DFT results

Within r2SCAN+rVV10, Ce$_{2}$CuRbTe$_{4}$ [Cmcm, orthorhombic] is found to have a closest Cu–Te contact distance of 2.64 Å, a closest Ce–Te contact distance of 3.11 Å and a closest Rb–Te contact distance of 3.56 Å. Within r2SCAN, EuZnIO6 [P312] is found to have a computed band-gap energy of 0.2 eV. O$_{6}$ScWY [P$\bar{3}$1c, trigonal] was studied in r2SCAN, where its zz component of the W electric-field-gradient tensor in its principal axis system equals 6.86 ×10²¹ V/m², its W-site field-gradient asymmetry parameter equals 0.00, its zz component of the O electric-field-gradient tensor in its principal axis system equals 1.39 ×10²¹ V/m², its O-site field-gradient asymmetry parameter equals 0.86, its O quadrupolar coupling constant C$_{Q}$ (absolute value) equals 0.860 MHz and its highest O NQR frequency equals 0.233 MHz. Nb5Mo3 [Cmmm] was studied in PBEsol, where its lowest zone-center optical phonon frequency (negative if imaginary) equals 117.8 cm-1, its λ$_{e}$-ph equals 0.397 and its electron MFP at 300 K equals 9.810 nm. CrEr$_{3}$S$_{6}$ [Pnnm, orthorhombic] was studied in r2SCAN shifted to the HSE06 gap, where its refractive index for 589 nm light polarised parallel to the a-axis equals 3.14, its refractive index n$_{b}$ at 589 nm equals 3.27 and its index of refraction along c at a wavelength of 589 nm equals 3.18. Within PBEsol, Mg2Y6GaSi3 [I4mm] is found to have a cell volume per atom of 23 Å3/atom. Al$_{5}$CuNi$_{2}$Ti$_{2}$ [P4/mbm, tetragonal] was studied in r2SCAN, where its average Ti Bader charge equals 1.31 e, its average Ni Bader charge equals -3.11 e, its average Cu Bader charge equals -0.89 e and its average Al Bader charge equals 0.90 e. Within r2SCAN+rVV10, PtTaTe$_{5}$ [Cmcm, orthorhombic] is found to have a volume-normalised absorption cross-section of a small spherical particle in water over 400–700 nm of 14 μm²/μm³ and a volume-normalised absorption cross-section of a small spherical particle in water over 700–1350 nm of 5.5 μm²/μm³. Within r2SCAN+rVV10, CuMg$_{2}$Se$_{6}$ [P$\bar{3}$, trigonal] (remark: the magnetic order is undecided) is found to have a net magnetization of 0.1 μ_B/atom. A W-on-Bi substitution in Bi$_{3}$La$_{8}$SeTe$_{4}$ [R$\bar{3}$m, rhombohedral] (1 in 6) was studied in BEEF-vdW, where its mean density of states in a window of roughly ±0.4 eV centred on E$_{F}$ equals 0.673 states/eV per atom. Li2W4O8I3Br7 [P-1] was studied in Boltzmann equation in r2SCAN+rVV10, where its wave-like tunneling fraction of the lattice thermal conductivity at 300 K from the Boltzmann transport equation with r2SCAN equals 11.00 %, its mean fractional phonon linewidth at T = 300 K from r²SCAN Boltzmann transport calculations equals 3.30 % and its average lattice thermal conductivity at 300 K (r2SCAN+rVV10) equals 2.57 W/m-K. Within r2SCAN, IrPt$_{6}$Rh$_{2}$ [P$\bar{1}$, triclinic] is found to have a Rh 4d electron count per atom (filled states) of 8.2, an E$_{F}$-referenced center of mass of the occupied Rh 4d partial DOS of -2.81 eV, an Ir 5d electron count per atom (filled states) of 7.8, an E$_{F}$-referenced center of mass of the occupied Ir 5d partial DOS of -3.34 eV, a Pt 5d electron count per atom (filled states) of 8.9 and an E$_{F}$-referenced center of mass of the occupied Pt 5d partial DOS of -3.71 eV. Ti2Zn2Sn [Cmmm] (on the lattice of Sc2Zn2Sn) was studied in HSE03, where its computed band-gap energy equals 0.0 eV. Within r2SCAN shifted to the HSE06 gap + spin-orbit coupling, KI [Pm-3m] is found to have an optical absorption edge at 10 μm⁻¹ (direct transitions only) of 5.50 eV, a direct absorption coefficient at 589 nm of 0.00 per μm and a photovoltaic efficiency limit of a 0.5 μm film from direct optical transitions of 0.0 %. Within r2SCAN+rVV10, AsCaNSr$_{2}$ [P4/mmm, tetragonal] is found to have a bulk modulus B of 58 GPa. Within r2SCAN+U, nickel orthotitanate [Fd$\bar{3}$m, cubic] is found to have a ρ$_{calc}$ of 5.23 g/cm^3. The 121Sb nuclear gamma resonance (NGR) spectrum of InPd$_{6}$SbSr$_{2}$ [C2/m, monoclinic] was studied in r2SCAN, where its δ(Sb) relative to InSb equals 1.95 mm/s, its signed quadrupole coupling constant (QCC) of Sb equals 4.02 mm/s, its zz component of the Sb electric-field-gradient tensor in its principal axis system equals -9.16 ×10²¹ V/m² and its Sb-site field-gradient asymmetry parameter equals 0.64. Within anisotropic Eliashberg theory in r2SCAN, Ag$_{3}$Al$_{5}$ [R3m, rhombohedral] (spin-orbit: if heavy) is found to have an anisotropic Eliashberg T$_{c}$ (r2SCAN, with any spin-orbit correction) of 0.0 K. Within r2SCAN with HSE06's shift, glassy Ta$_{0.78}$Ti$_{0.22}$O$_{x}$ (remark: a learned potential made the glass) is found to have a computed band gap energy by the Tauc method of 4.325 eV and a RI at 633 nm of 2.146. Within r2SCAN, Ag$_{3}$Ni$_{2}$ [R$\bar{3}$m, rhombohedral] is found to have a ρ$_{calc}$ of 10.05 g/cm^3, a mean nearest-neighbor separation of 2.678 Å, a unit-cell parameter a of 2.753 Å, a cell length c of 33.30 Å and an average of the 12 shortest interatomic distances from the Ag site of 2.760 Å. Within r2SCAN, Ag$_{2}$CdO$_{4}$ [I4$_{1}$/amd, tetragonal] (at 300 K) is found to have a phonon frequency at 50% of cumulative κ$_{lat}$ (grain size 100 nm) of 103 cm-1 and a phonon frequency at 90% of cumulative κ$_{lat}$ (grain size 100 nm) of 235 cm-1. Within r2SCAN, the (201) surface of N$_{5}$Ti$_{8}$ [P$\bar{4}$m2, tetragonal] is found to have a γ$_{surf}$ of 2.2 J m⁻². The (001) surface of CdCu$_{2}$GeSSe$_{3}$ [Cm, monoclinic] (terminated by a half layer of Cu over SeS, from the bulk band edges) was studied in HSE06, where its CBM depth below vacuum equals 4.4 eV. A Li-on-Be substitution in Be$_{2}$MgS$_{3}$ [Cc, monoclinic] (site 4a at 0.5 0.24 0.99) was studied in r2SCAN with HSE06 band edges (remark: further charges may be stable), where its zero-phonon line energy E$_{ZPL}$ for capture of an electron by the defect with charge 0 equals 3.19 eV, its relaxation energy for electron capture in charge state 0 equals 0.56 eV, its average phonon energy ⟨ħω⟩ for electron trapping at a defect of charge 0 equals 48 meV, its lower bound on the HR factor for electron capture at charge 0 equals 11.5, its classical electron capture barrier ΔE$_{b}$ (initial charge 0) equals 3.13 eV and its luminescence band maximum for radiative capture of an electron by the defect with charge 0 equals 2.63 eV. Ge$_{4}$InLa$_{4}$Rh [C2/m, monoclinic] was studied in r2SCAN, where its single-crystal elastic constant C46 equals -0.5 GPa. When ZnMn3C (Pm-3m) is measured, a = 3.924 Å (cubic, 298 K). cubic ZnMn3C [Pm-3m, #221] was studied in r2SCAN, where its unit-cell parameter a equals 3.972 Å, its ρ$_{calc}$ equals 6.418 g/cm^3, its mean nearest-neighbor separation equals 2.150 Å and its average nearest-neighbor distance around C (CN = 6) equals 1.986 Å. SrLa2HfO6 [R3] was studied in r2SCAN, where its ε(0) equals 19. CaN$_{2}$Sn$_{2}$ [R$\bar{3}$m, rhombohedral] was studied in HSE06, where its computed band-gap energy equals 1.9 eV. Cu4PtO5 [P2/m] was studied in r2SCAN+U, where its cell volume per atom equals 11 Å3/atom. Within r2SCAN+rVV10, Ac$_{3}$AuS$_{7}$Si [P6$_{3}$, hexagonal] is found to have an E above hull of 0.0 meV/atom, an E$_{coh}$ of 5.37 eV per atom, a ρ$_{calc}$ of 6.37 g/cm^3 and a heat of formation with spin-orbit effects included of -1.893 eV per atom. Within r2SCAN, double perovskite Ca$_{2}$InO$_{6}$Sb is found to have a mean on-site force constant Φ$_{ii}$ of Ca of 127 N/m, a mean on-site force constant Φ$_{ii}$ of In of 275 N/m, a mean on-site force constant Φ$_{ii}$ of Sb of 587 N/m and a mean on-site force constant Φ$_{ii}$ of O of 195 N/m. CdV2O4 [I41/a] was studied in r2SCAN+U, where its single-crystal elastic constant C16 equals 0.9 GPa.